Computed values

ScHfSn (P63/mmc) was studied in r²SCAN, where its unit-cell volume (6 atoms) equals 129.7 Å³ and its volume per atom equals 21.62 Å³.
ScTc2SiC (Cmcm) was studied in r²SCAN, where its volume of the conventional unit cell equals 279.6 Å³ and its number of formula units Z equals 4.
Within SevenNet-l3i5 (machine-learned potential), Hf3Zr3FeBi2 (P-62m, no. 189) is found to have a unit cell volume (9 atoms) of 197.4 Å³.
Within PET-OMat-S+D3(BJ) (machine-learned potential), Ga2AlP2Sb (Cm, no. 8) is found to have a unit cell volume (12 atoms) of 272.5 Å³.
half-Heusler ZrCoBi was studied in r²SCAN, where its volume of the conventional unit cell (12 atoms) equals 236.6 Å³ and its volume per atom equals 19.72 Å³.
Within r2SCAN+rVV10, C13H12ClNO3S (P-1, no. 2) is found to have a unit cell volume of 639.8 Å³ and a number of formula units Z of 2.
Pb3MoO6 (C2/m, no. 12) was studied in GGA-PBEsol, where its conventional cell volume equals 302.7 Å³ and its number of atoms in the cell equals 20.
Within MACE-MPA-0 (machine-learned potential), Ag10Au2AlIn3 (Pmmm, no. 47) is found to have a cell volume V of 296.5 Å³, a number of formula units Z of 1 and a volume per atom of 18.53 Å³.
Hf6InN (R-3, no. 148) was studied in GGA-PBEsol, where its unit-cell volume (hexagonal axes, 24 atoms) equals 459.5 Å³.
Cs4Au2PBi (Amm2, no. 38) was studied in PET-OMat-S+D3(BJ) (machine-learned potential), where its unit cell volume equals 621.1 Å³ and its number of formula units Z equals 2.
Within LDA, Ca2MgSe3 (P-3m1) is found to have a cell volume (6 atoms) of 136.0 Å³.
Within r2SCAN+D3(BJ), CaMgAu2 (C2/m, no. 12) is found to have a unit cell volume of 169.2 Å³ and a number of formula units Z of 2.
Within r²SCAN, MnGaB (C2/m, no. 12) is found to have a cell volume V of 1454 Å³, a number of atoms in the cell of 120 and a volume per atom of 12.12 Å³.
Within rVV10, Ti6TeSe3 (Amm2, no. 38) is found to have a unit cell volume (20 atoms) of 404.0 Å³.
Within GGA-PBE, Cs2PtAuF6 (Fm-3m, no. 225) is found to have a unit cell volume of 785.2 Å³ and a number of atoms in the cell of 40.
Within r²SCAN, Ba4In2Am2O11 (Amm2, no. 38) is found to have a cell volume (Z = 2) of 637.6 Å³ and a volume per atom of 16.78 Å³.
Within r²SCAN, La8Co2Si5 (P1) is found to have a unit-cell volume (15 atoms) of 404.1 Å³.
Within HSE03, RbNbS2 (P-6m2, no. 187) is found to have a conventional cell volume (4 atoms) of 83.50 Å³ and a volume per atom of 20.87 Å³.
Sr2Cr3As2O2 (I-4m2, no. 119) was studied in HSE, where its unit cell volume equals 310.9 Å³ and its number of formula units Z equals 2.
Within GGA-PBEsol, LiAg3ZrSe4 (P-43m, no. 215) is found to have a unit cell volume (9 atoms) of 226.7 Å³.
La3SbBiAs (C2/c, no. 15) was studied in HISS+SOC, where its cell volume equals 805.6 Å³ and its number of atoms in the cell equals 24.
Within GGA-PBEsol, InGaPAs (Cm, no. 8) is found to have a unit cell volume of 384.3 Å³ and a number of formula units Z of 4.
Within LDA, Sn4GeSe5 (R-3m) is found to have a unit cell volume (hexagonal axes) of 742.7 Å³, a number of atoms in the cell of 30 and a volume per atom of 24.76 Å³.
Within vdW-DF-C09, WTi2ReS8 (P-6m2, no. 187) is found to have a cell volume V of 213.0 Å³ and a number of formula units Z of 1.
Within r2SCAN+rVV10, LiZrCu4 (F-43m, no. 216) is found to have a volume of the conventional unit cell of 327.1 Å³ and a number of formula units Z of 4.
Within GGA-PBEsol, Al5P3As2 (R3m, no. 160) is found to have a cell volume (hexagonal axes) of 642.5 Å³, a number of formula units Z of 3 and a volume per atom of 21.42 Å³.
W3Cr (Pm-3n) was studied in GGA-PBE, where its unit cell volume (8 atoms) equals 121.9 Å³ and its volume per atom equals 15.24 Å³.
CsBaGaCl6 (P312, no. 149) was studied in GGA-PBEsol, where its volume of the unit cell equals 323.5 Å³ and its number of formula units Z equals 1.
Bi3Se2Br (Cmmm, no. 65) was studied in r2SCAN+rVV10, where its unit-cell volume (12 atoms) equals 349.2 Å³.
Within r²SCAN, CsRuIr2As3 (C2/m, no. 12) is found to have a unit cell volume of 2211 Å³ and a number of formula units Z of 12.
CoAu3 (Pm-3m) was studied in r²SCAN (remark: not the ground state), where its volume of the unit cell (Z = 1) equals 65.46 Å³.
Within GGA-PBE, B2 cobalt aluminide is found to have a cell volume V (2 atoms) of 23.21 Å³.